First-principles data

Formula, Space group, Theory, Result
SrCaZn2F8, I-4, r²SCAN+rVV10, density 4.28 g cm⁻³; formation energy ΔEcp relative to the most competing phases 23 meV/atom; atomisation energy per atom 4.65 eV per atom
Li11Mn2Br2Cl13, Immm, r²SCAN+U+rVV10, density 2.55 g cm⁻³
MgPd4Al3, Im-3m, r2SCAN, density 7.61 g cm⁻³; formation energy ΔEcp relative to the most competing phases 16 meV/atom; atomisation energy per atom 4.48 eV per atom; density of states at the Fermi energy 0.31 per eV per atom
YCd2, P-3m1, r2SCAN, density 7.24 g cm⁻³; formation energy ΔEcp relative to the most competing phases 53 meV/atom; atomisation energy per atom 2.42 eV per atom; density of states at the Fermi energy 0.60 per eV per atom
ThMnP, Pnma, r2SCAN, density 8.86 g cm⁻³; formation energy ΔEcp relative to the most competing phases 304 meV/atom; atomisation energy per atom 5.04 eV per atom; density of states at the Fermi energy 0.48 per eV per atom
Na2OsTaO6, P21/c, r2SCAN, density 7.49 g cm⁻³; formation energy ΔEcp relative to the most competing phases 6 meV/atom; atomisation energy per atom 5.69 eV per atom
Na2CoO3, Cmc21, r2SCAN, density 3.03 g cm⁻³; formation energy ΔEcp relative to the most competing phases 17 meV/atom; atomisation energy per atom 4.02 eV per atom
gold(I) sulfate (Au2SO4), Ccce, r²SCAN+D4, density 6.83 g cm⁻³
K3ScCl6, P21/c, r²SCAN+rVV10, density 2.19 g cm⁻³; formation energy ΔEcp relative to the most competing phases 14 meV/atom; atomisation energy per atom 3.91 eV per atom
K2Pt3Se4, Fmmm, r2SCAN, density 6.83 g cm⁻³; formation energy ΔEcp relative to the most competing phases 30 meV/atom; atomisation energy per atom 3.98 eV per atom
SrIrF7, C2/m, PBE, density 4.87 g cm⁻³; formation energy ΔEcp relative to the most competing phases 3 meV/atom; atomisation energy per atom 4.20 eV per atom
CoThI5Br, C2/m, r²SCAN+U, density 4.50 g cm⁻³; formation energy ΔEcp relative to the most competing phases 34 meV/atom
NiCoO2, R-3m, PBE, density 6.38 g cm⁻³; formation energy ΔEcp relative to the most competing phases 28 meV/atom; atomisation energy per atom 4.85 eV per atom; density of states at the Fermi energy 0.26 per eV per atom
Na2FeTeO6, R3, r²SCAN+U, density 4.55 g cm⁻³
Ca7Zr3Sb2O18, P21/c, r2SCAN, density 4.69 g cm⁻³; formation energy ΔEcp relative to the most competing phases -13 meV/atom; atomisation energy per atom 6.04 eV per atom
BiCdO2I, C2/m, r²SCAN+rVV10, density 7.63 g cm⁻³; atomisation energy per atom 3.37 eV per atom